When TlPd₃ in P6₃/mmc is calculated with DFT (LDA), the relative excess of the density of states just below the Fermi level over that just above is 60 % and the min(DOS just below EF, DOS just above EF) is 0.36 per eV per atom.
We ran DFT-r2SCAN on Mg₃H₅F in P2/m and found that its average volume per atom is 10.2 A^3/atom.
When Rb2HfBr5F in I4mm is calculated with r2SCAN+rVV10, the Rb 4p PDOS per atom integrated over occupied states is 6.0, the Rb 4p-band center vs. VBM (occupied states) is -9.48 eV, the Hf 5d PDOS per atom integrated over occupied states is 2.0, the Hf 5d-band center vs. VBM (occupied states) is -2.81 eV, the Br 4p PDOS per atom integrated over occupied states is 5.5 and the Br 4p-band center vs. VBM (occupied states) is -1.52 eV.
We ran DFT-r2SCAN on ordered Ga₁.₅Al₀.₅O₃ in P-1 and found that its linear thermal expansion coefficient αa at 300 K is 6.5 10⁻⁶/K, its coefficient of linear thermal expansion (CLTE) parallel to b at 300 K is 3.2 10⁻⁶/K and its linear thermal expansion coefficient along the c axis at 300 K is 6.3 10⁻⁶/K.
When GaNbN₂ in P3m1 is calculated with PET-MAD-S 1.6 (machine-learned potential), the average volume per atom is 12.3 A^3/atom.
We ran DFT-r2SCAN on Pt₃CaO₄ in Pm-3n and found that its Pt 5d PDOS per atom integrated over occupied states is 8.4, its EF-referenced center of mass of the occupied Pt 5d partial DOS is -3.76 eV, its O 2p PDOS per atom integrated over occupied states is 5.0 and its EF-referenced center of mass of the occupied O 2p partial DOS is -6.33 eV.
When Zn₃AsAt₃ in Pm is calculated with DFT-HSE06, the calculated direct gap Eg^dir is 1.86 eV, the calculated band gap with SOC is 1.14 eV and the calculated direct band gap with SOC is 1.14 eV.
When a tetragonal Si₃Ge (210) [diamond structure (310)]/trigonal CaMg₂As₂ (10-11) junction is calculated with r2SCAN+rVV10, the work of separation is 0.94 J m-2, the smallest cross-interface atomic separation is 2.46 angstrom and the interfacial dipole is 1.54 eV.
When P4/nmm CaHI(001) on F-43m GaSb(100) is calculated with r2SCAN+rVV10 with HSE06 band edges, the VBO (CaHI relative to GaSb) is -2.40 eV and the CBO (CaHI relative to GaSb) is 0.90 eV.
When SnCaCs₂O₄ in P1 is calculated with SevenNet-l3i5 (machine-learned potential), the formation energy per atom is -1.78 eV per atom.
When CdBi₂S₄ in Fd-3m is calculated with r2SCAN+rVV10, the average volume per atom is 26.6 A^3/atom.
When Bi₂Sr₆PN in P2₁/c is calculated with r2SCAN+rVV10, the elastic stiffness constant C44 is 25.2 GPa, the elastic stiffness constant C55 is 24.1 GPa, the elastic stiffness constant C66 is 27.7 GPa, the elastic stiffness constant C15 is 1.5 GPa, the elastic stiffness constant C25 is 0.3 GPa and the elastic stiffness constant C35 is -3.0 GPa.
When electrons in CaSnF6 in Fm-3m is calculated with HSE06 + spin-orbit coupling, the maximum S²σ/τ at 300 K is 3.4 ×10¹⁰ W/(m K² s), the maximum S²σ/τ at 600 K is 9.3 ×10¹⁰ W/(m K² s) and the maximum S²σ/τ at 900 K is 16 ×10¹⁰ W/(m K² s).
We ran DFT-r2SCAN on Zn₃PtSc₄ in Pmmm and found that its density of states at the Fermi energy is 0.57 per eV per atom.
We ran DFT-r2SCAN on RuTa₂B₂ in P4/mnc and found that its average Ta Bader charge is 1.48 e, its average Ru Bader charge is -0.72 e and its average B Bader charge is -1.12 e.
When W4Sn2TeS7Se4 in P1 (middle pair) is calculated with SOGGA11 (remark: doubtful: it includes the strain energy of another functional's geometry), the energy change ΔE on forming the pair from isolated defects is 0.196 eV.
We ran DFT-r2SCAN on the Pb 4f XPS peak of Pb₃O₄ in P4₂/mbc (reference: lead, in space group 225) and found that its core-electron binding energy (CEBE) measured from the VB top is 136.32 eV, its core-level binding energy shift is -0.58 eV, its core-level shift excluding final-state screening is -1.99 eV and its final-state screening contribution to the chemical shift is 1.41 eV.
We ran DFT-HSE06 on Cd2MgHg2ZnS6 in Cm (-3% biaxial strain in the (001) plane, other dimensions held) and found that its calculated direct gap Eg,dir is 1.968 eV.
When AlInMg₅ in C2/c is calculated with DFT-r2SCAN, the Mg–Al nearest-neighbor distance is 2.85 angstrom, the Mg–In nearest-neighbor distance is 2.85 angstrom and the nearest-neighbour spacing d(Mg–Mg) is 2.95 angstrom.
When Zn₃LaP₃ in P6₃/m is calculated with DFT-r2SCAN, the averaged LO-phonon energy ELO is 28 meV.
When CaY5Rh6 in Immm is calculated with DFT-r2SCAN, the density of states at the Fermi energy is 0.36 per eV per atom.
When NiFeZr₂Sb₂ in R3m is calculated with DFT-r2SCAN, the E(VB) − E(VB−1) is 0.41 eV.
When ordered Ta₀.₅Nb₀.₅Pd in P4/mmm is calculated with DFT-HSE06 (remark: doubtful), the mean Fermi speed is 5.391 10⁵ m/s.
We ran DFT-r2SCAN on Al₅Ru₆Si in Cmmm and found that its elastic stiffness constant C11 is 404 GPa, its elastic stiffness constant C12 is 135 GPa, its elastic stiffness constant C13 is 160 GPa, its elastic stiffness constant C22 is 404 GPa, its elastic stiffness constant C23 is 157 GPa and its elastic stiffness constant C33 is 378 GPa.
When p-type carriers in Ag₂BaSiSe₄ in I-42m is calculated with HSE06 + spin-orbit coupling, the max. power factor/τ (Seebeck magnitude ≥ 100 μV/K, T = 600 K) is 7.4 ×10¹⁰ W/(m K² s) and the max. power factor/τ (Seebeck magnitude ≥ 100 μV/K, T = 900 K) is 14 ×10¹⁰ W/(m K² s).
We ran r2SCAN+U+rVV10 on ordered MnI₀.₅Br₁.₅ in P-3m1 and found that its Mn 3d PDOS per atom integrated over occupied states is 5.2, its Mn 3d-band center vs. VBM (occupied states) is -3.66 eV, its I 5p PDOS per atom integrated over occupied states is 5.5, its I 5p-band center vs. VBM (occupied states) is -1.84 eV, its Br 4p PDOS per atom integrated over occupied states is 5.6 and its Br 4p-band center vs. VBM (occupied states) is -2.59 eV.
We ran DFT-r2SCAN on NbBiO₄ in C2/c and found that its hole eff. mass (8° from bc-plane normal) is 0.68 m_0, its hole effective mass along the b axis is 1.2 m_0 and its hole effective mass mh* at 8° from [001] is 13 m_0.
In the lab, Sb2Se3 (Pnma) shows a surface electron affinity of 4.15 eV. When the (20-1) facet of Sb₂Se₃ in C2/m (Se termination above Sb, from the bulk band edges) is calculated with DFT-HSE06, the surface electron affinity is 4.11 eV.
We ran DFT-r2SCAN on Ni₂LaGe in R-3m and found that its shear modulus is 27.4 GPa, its elastic modulus (E) is 75.5 GPa, its Poisson's ratio ν is 0.38, its mass density is 7.58 g cm⁻³, its hydrostatic bulk modulus is 101 GPa and its universal anisotropic index is 5.0.
We ran DFT-r2SCAN on In₂Tl₃I₅ in C2/m (remark: doubtful) and found that its CBM effective mass is 0.30 m_0.
We ran DFT-r2SCAN on Al₂GaLa₈ in C2/m and found that its density of states at the Fermi energy is 0.94 per eV per atom.
When AlCdSbS in Pca2₁ is calculated with DFT-r2SCAN, the mass density is 4.50 g cm⁻³, the decomposition energy ΔEd (compound minus competing phases) is 30 meV per atom and the crystal binding energy relative to isolated atoms is 3.11 eV per atom.